Calculated properties

silicon(111)/rubidium auride (110) heterojunction / r2SCAN+rVV10 with HSE06 band edges / valence band offset ΔE<sub>v</sub> (positive if lower in RbAu) -0.165 eV / conduction band offset ΔE<sub>c</sub> (positive if lower in RbAu) 0.771 eV
hexagonal boron nitride (0001)/hexagonal cadmium sulfide (11-20) heterojunction / r2SCAN+rVV10 with HSE06 band edges / valence band offset ΔE<sub>v</sub> (positive if lower in CdS) -0.538 eV / conduction band offset ΔE<sub>c</sub> (positive if lower in CdS) 2.79 eV
Ba<sub>3</sub>As<sub>14</sub>(010)/platinum(II) sulfide (101) heterojunction / r2SCAN+rVV10 with HSE06 band edges / valence band offset ΔE<sub>v</sub> (positive if lower in PtS) 0.10 eV / conduction band offset ΔE<sub>c</sub> (positive if lower in PtS) 0.29 eV
scandium oxide (100)/AlGaN<sub>2</sub>(010) [wurtzite (10-10)] heterojunction / r2SCAN+rVV10 with HSE06 band edges / valence band offset ΔE<sub>v</sub> (positive if lower in AlGaN<sub>2</sub>) -1.16 eV / conduction band offset ΔE<sub>c</sub> (positive if lower in AlGaN<sub>2</sub>) 0.134 eV